Calculated properties

| Crystal | Symmetry | Method | Result |
|---|---|---|---|
| Nb7Ni | I4/mmm | MACE-MPA-0 (machine-learned potential) | volume of the conventional unit cell 277.0 Å³; number of formula units Z 2; volume per atom 17.31 Å³ |
| In$_{2}$Al$_{2}$SbAs$_{3}$ | P$\bar{4}$m2, #115 | BEEF-vdW | conventional cell volume 226.1 Å³; number of formula units Z 1 |
| Ga$_{4}$B$_{2}$Sb$_{5}$P | P1, #1 | LDA | conventional cell volume 266.8 Å³; number of atoms in the cell 12 |
| Ta3CuZn2 | P4/mmm | MACE-MPA-0 (machine-learned potential) | volume of the conventional unit cell 93.86 Å³; number of atoms in the cell 6; volume per atom 15.64 Å³ |
| Ti$_{4}$S$_{4}$Se$_{3}$Te | P3m1, #156 | r2SCAN+D3(BJ) | conventional cell volume (12 atoms) 251.9 Å³ |
| GeS | Fm$\bar{3}$m, #225 | rVV10 | unit-cell volume (Z = 4) 167.1 Å³ |
| Zr$_{2}$NbN$_{3}$ | Immm, #71 | r2SCAN+D3(BJ) | unit-cell volume 137.8 Å³; number of formula units Z 2 |
| Ca$_{8}$NiZn$_{2}$ | C2/m, #12 | r²SCAN | volume of the unit cell (Z = 2) 737.7 Å³ |
| Nb3PoBr3Cl4 | P3m1 | r2SCAN+rVV10 | unit cell volume (11 atoms) 294.0 Å³ |
| Y2Ge3N4 | I-4m2 | r²SCAN | unit-cell volume (18 atoms) 252.7 Å³; volume per atom 14.04 Å³ |
| InGaN$_{2}$ | P3m1, #156 | GFN1-xTB (tight binding) | volume of the conventional unit cell (4 atoms) 59.91 Å³ |
| TaReS3Te | P3m1 | PBE+D3(BJ) | volume of the unit cell (Z = 1) 118.5 Å³; volume per atom 19.75 Å³ |
| TaWMo$_{2}$ | Fm$\bar{3}$m, #225 | GGA-PBE | unit-cell volume 261.6 Å³; number of formula units Z 4 |
| Sc$_{5}$Si$_{3}$ | P6$_{3}$/mcm, #193 | B3LYP | unit-cell volume 319.4 Å³; number of atoms in the cell 16 |
| CuScSe$_{2}$ | P3m1, #156 | HSE06+D3 | cell volume V (Z = 1) 80.60 Å³ |
| SrPdSb | P6$_{3}$/mmc, #194 | r²SCAN | volume of the conventional unit cell (6 atoms) 164.8 Å³ |
| InAl$_{2}$BN$_{4}$ | P3m1, #156 | GGA-PBE | unit cell volume 86.09 Å³; number of atoms in the cell 8 |
| Ti$_{2}$BiAs | R$\bar{3}$m, #166 | HSE06 | cell volume (hexagonal axes, 12 atoms) 237.3 Å³ |
| WCrP$_{2}$ | P$\bar{6}$m2, #187 | r²SCAN | cell volume V 56.92 Å³; number of atoms in the cell 4 |
| Cr$_{2}$V$_{3}$F$_{12}$ | P2, #3 | r2SCAN+U | unit cell volume 200.8 Å³; number of atoms in the cell 17 |
| RhCo$_{2}$NiAg$_{2}$ | P1, #1 | GGA-PBEsol | cell volume (12 atoms) 158.0 Å³; volume per atom 13.17 Å³ |
| Ta2NbIrNi2 | I4mm | HISS | unit cell volume (24 atoms) 349.2 Å³; volume per atom 14.55 Å³ |
| GaAlN$_{2}$ | P$\bar{4}$m2, #115 | r²SCAN | unit cell volume (8 atoms) 87.31 Å³ |
| ScPt4Al | Cmcm | r²SCAN | unit cell volume 371.8 Å³; number of formula units Z 4; volume per atom 15.49 Å³ |